Calculated properties

According to the Bethe-Salpeter equation (on r2SCAN's bands), BONH2 (P21/m, monoclinic) has a S1 exciton binding energy (BSE) of 2.320 eV, an exciton singlet–triplet splitting of 229.4 meV, an oscillator strength of the first bright exciton along its strongest polarization direction of 25.4 per nm³, a total oscillator strength f_tot of the first bright exciton of 8.47 per nm³, an energy difference ΔE between the first non-dark singlet state and the lowest singlet state of 0.000 meV and an energy of the first bright exciton relative to the lowest singlet exciton of 0.000 meV. At the the Bethe-Salpeter equation (on r2SCAN's bands) level, sodium trichloromercurate (NaHgCl3) (Pnma, orthorhombic) shows a S1 exciton binding energy (BSE) of 1.267 eV, an exciton singlet–triplet splitting of 345.2 meV, an oscillator strength of the first bright exciton along its strongest polarization direction of 0.7 per nm³, a total oscillator strength f_tot of the first bright exciton of 0.23 per nm³, an energy difference ΔE between the first non-dark singlet state and the lowest singlet state of 10 meV and an energy of the first bright exciton relative to the lowest singlet exciton of 10 meV.